1. cubic ScIrSb [F-43m], gap: HSE06: r2SCAN, with independent particles film thickness required to reach an optical density of 3 at 193 nm 48 nm, thin-film refractive index (n) at λ = 193 nm 2.11, thin-film extinction coefficient (k) at λ = 193 nm 2.16